Calculated properties

Task: estimate the r2SCAN result for rhombohedral CaMgCu17 (R3m, no. 160).
Answer: unit cell volume (hexagonal axes) 750.1 Å³, number of atoms in the cell 57 and volume per atom 13.16 Å³

Q: What does PET-OMat-S (machine-learned potential) give for rhombohedral Zr2Si3C3Sn2 (R3m, no. 160)?
A: The volume of the conventional unit cell (hexagonal axes, Z = 3) is 501.4 Å³.

Task: estimate the LDA result for tetragonal Mg4S2SeTe (P-4m2, no. 115).
Answer: unit cell volume 205.0 Å³ and number of atoms in the cell 8

Q: What does r2SCAN give for monoclinic Hf4Ni3Au (Pm, no. 6)?
A: The unit-cell volume (Z = 1) is 136.3 Å³ and the volume per atom is 17.04 Å³.

Task: estimate the HSE12s result for tetragonal SrRh2SiAs (I4mm, no. 107).
Answer: unit cell volume (10 atoms) 179.8 Å³

Task: estimate the r2SCAN result for Y2Ni3RhGe4 (P-4m2).
Answer: volume of the conventional unit cell 161.1 Å³ and number of atoms in the cell 10

Q: What does r2SCAN+rVV10 give for CsTl2SbF6 (R3)?
A: The volume of the unit cell (hexagonal axes, 30 atoms) is 614.4 Å³.

Task: estimate the r2SCAN+U result for rhombohedral Mg3VO4 (R-3m, no. 166).
Answer: unit cell volume (hexagonal axes, Z = 3) 227.3 Å³